formula; space group; functional; result
Tl2AgZnBr5; Cmc21; r²SCAN+rVV10; "mean Bader charge (Tl) 0.68 e; mean Bader charge (Ag) 0.50 e; mean Bader charge (Zn) 1.03 e; mean Bader charge (Br) -0.58 e"
YSc3Ni2; C2/m; r²SCAN; "mean Bader charge (Y) 1.36 e; mean Bader charge (Sc) 1.03 e; mean Bader charge (Ni) -2.23 e"
trigonal tin sesquiselenide; P-3m1; r²SCAN+rVV10; "mean Bader charge (Sn) 1.09 e; mean Bader charge (Se) -0.72 e"
Y3Pd2Zn; P4/mmm; r²SCAN; "mean Bader charge (Y) 1.59 e; mean Bader charge (Pd) -1.72 e; mean Bader charge (Zn) -1.34 e"
rhombohedral GaRhRu2Sc4; R-3m; r²SCAN; "mean Bader charge (Sc) 1.50 e; mean Bader charge (Ru) -1.69 e; mean Bader charge (Rh) -1.63 e; mean Bader charge (Ga) -1.01 e"
cubic PtCoV6; Pm-3; r²SCAN; "mean Bader charge (V) 0.64 e; mean Bader charge (Co) -1.47 e; mean Bader charge (Pt) -2.35 e"
rhombohedral ZnRh4Zr2Mg; R-3m; r²SCAN; "mean Bader charge (Mg) 1.58 e; mean Bader charge (Zr) 1.68 e; mean Bader charge (Rh) -1.29 e; mean Bader charge (Zn) 0.22 e"
V2ICl5; P1; r²SCAN+U+rVV10; "mean Bader charge (V) 1.70 e; mean Bader charge (I) -0.38 e; mean Bader charge (Cl) -0.60 e"
monoclinic UTlRb2Te4; P2/m; r²SCAN+rVV10; "mean Bader charge (Rb) 0.78 e; mean Bader charge (Tl) 0.47 e; mean Bader charge (U) 1.78 e; mean Bader charge (Te) -0.95 e"
quadruple perovskite calcium copper ruthenate; -; r²SCAN; "mean Bader charge (Ca) 1.62 e; mean Bader charge (Cu) 1.21 e; mean Bader charge (Ru) 1.82 e; mean Bader charge (O) -1.04 e"
tetragonal Ga2MgSr3; P4/mmm; r²SCAN; "mean Bader charge (Sr) 1.22 e; mean Bader charge (Mg) -0.83 e; mean Bader charge (Ga) -1.42 e"
orthorhombic AlRu4Ti3; Pmmm; r²SCAN; "mean Bader charge (Ti) 1.45 e; mean Bader charge (Ru) -1.56 e; mean Bader charge (Al) 1.89 e"
monoclinic Ga3CuTi3; C2/m; r²SCAN; "mean Bader charge (Ti) 1.10 e; mean Bader charge (Cu) -0.80 e; mean Bader charge (Ga) -0.83 e"
orthorhombic AuNiLa2; Pmn2_1; r²SCAN; "mean Bader charge (La) 1.31 e; mean Bader charge (Ni) -1.12 e; mean Bader charge (Au) -1.50 e"
monoclinic UMg2Rb3S6; C2/m; r²SCAN+rVV10; "mean Bader charge (Rb) 0.79 e; mean Bader charge (Mg) 1.71 e; mean Bader charge (U) 2.21 e; mean Bader charge (S) -1.34 e"
cubic Al2Y6C; Fm-3m; r²SCAN; "mean Bader charge (Y) 1.29 e; mean Bader charge (Al) -2.33 e; mean Bader charge (C) -2.42 e"
monoclinic Al3Ti2Hf4N3; C2/c; r²SCAN; "mean Bader charge (Hf) 1.44 e; mean Bader charge (Ti) 1.35 e; mean Bader charge (Al) -0.87 e; mean Bader charge (N) -1.95 e"
rhombohedral SnIn4CaSe8; R3m; r²SCAN+rVV10; "mean Bader charge (Ca) 1.48 e; mean Bader charge (In) 1.21 e; mean Bader charge (Sn) 1.02 e; mean Bader charge (Se) -0.92 e"
monoclinic Ag4LiCl7; Cm; r²SCAN; "mean Bader charge (Li) 0.92 e; mean Bader charge (Ag) 0.75 e; mean Bader charge (Cl) -0.56 e"
orthorhombic Cs2Te5; Cmcm; r²SCAN+rVV10; "mean Bader charge (Cs) 0.77 e; mean Bader charge (Te) -0.31 e"
tetragonal AlCo5Ta2B2; P4/mbm; r²SCAN; "mean Bader charge (Ta) 1.32 e; mean Bader charge (Co) -0.66 e; mean Bader charge (Al) 1.88 e; mean Bader charge (B) -0.60 e"
hexagonal Al3PdNi2Y3; P-62m; r²SCAN; "mean Bader charge (Y) 1.57 e; mean Bader charge (Ni) -1.72 e; mean Bader charge (Pd) -2.95 e; mean Bader charge (Al) 0.56 e"
tetragonal Eu2Li; I4/mmm; r²SCAN; mean Bader charge (Eu) -0.24 e
RbTlOsCl6; C2; r²SCAN+rVV10; "mean Bader charge (Rb) 0.88 e; mean Bader charge (Tl) 0.76 e; mean Bader charge (Os) 1.53 e; mean Bader charge (Cl) -0.53 e"
La2RuAuC; P4/mmm; r²SCAN; "mean Bader charge (La) 1.59 e; mean Bader charge (Ru) -0.42 e; mean Bader charge (Au) -1.30 e; mean Bader charge (C) -1.45 e"
rhombohedral Y4N3S; R-3m; r²SCAN; "mean Bader charge (Y) 1.88 e; mean Bader charge (N) -2.01 e; mean Bader charge (S) -1.47 e"
monoclinic NbTa2Ti3C6; C2/m; r²SCAN; "mean Bader charge (Ti) 1.79 e; mean Bader charge (Ta) 2.05 e; mean Bader charge (Nb) 1.87 e; mean Bader charge (C) -1.89 e"
monoclinic NbNaF5; C2/c; r²SCAN; "mean Bader charge (Na) 0.92 e; mean Bader charge (Nb) 2.73 e; mean Bader charge (F) -0.73 e"
monoclinic La6CP2Se3; C2/m; r²SCAN+rVV10; "mean Bader charge (La) 1.64 e; mean Bader charge (C) -2.10 e; mean Bader charge (P) -1.80 e; mean Bader charge (Se) -1.39 e"
RbNaCuBr4; P-1; r²SCAN+U+rVV10; "mean Bader charge (Rb) 0.86 e; mean Bader charge (Na) 0.87 e; mean Bader charge (Cu) 0.74 e; mean Bader charge (Br) -0.62 e"
tetragonal Cu4YSi3; P4/mmm; r²SCAN; "mean Bader charge (Y) 1.70 e; mean Bader charge (Cu) -0.19 e; mean Bader charge (Si) -0.31 e"
trigonal AlSiP; P3m1; r²SCAN; "mean Bader charge (Al) 2.15 e; mean Bader charge (Si) -0.03 e; mean Bader charge (P) -2.12 e"